| Formula | Space group | Functional | Cell volume V (20 atoms) [Å³] | Volume per atom [Å³] |
|---|---|---|---|---|
| Ga3N11Si6 | P-62m, hexagonal | r²SCAN | 245.8 | 12.29 |